Computed values

According to r2SCAN, quasi-harmonic to first order, Sc₃Ni₄Ge₂Si₂ [Immm] has a mean linear thermal expansion at 300 K by r2SCAN of 10.4 10⁻⁶/K, a mean linear thermal expansion from 300 to 1000 K by r2SCAN of 11.2 10⁻⁶/K, a mean Grüneisen parameter at 300 K by r2SCAN of 1.68 and a thermal pressure coefficient at 300 K by r2SCAN of 4.38 MPa/K.

At the r2SCAN, quasi-harmonic to first order level, FeSi-type OsSi shows a mean linear thermal expansion at 300 K by r2SCAN of 4.3 10⁻⁶/K, a mean linear thermal expansion from 300 to 1000 K by r2SCAN of 4.7 10⁻⁶/K, a mean Grüneisen parameter at 300 K by r2SCAN of 1.08 and a thermal pressure coefficient at 300 K by r2SCAN of 2.86 MPa/K.

At the r2SCAN, quasi-harmonic to first order level, Nb₄CrSi₃ [I4/mcm] shows a mean linear thermal expansion at 300 K by r2SCAN of 6.9 10⁻⁶/K, a mean linear thermal expansion from 300 to 1000 K by r2SCAN of 7.6 10⁻⁶/K, a mean Grüneisen parameter at 300 K by r2SCAN of 1.56 and a thermal pressure coefficient at 300 K by r2SCAN of 3.77 MPa/K.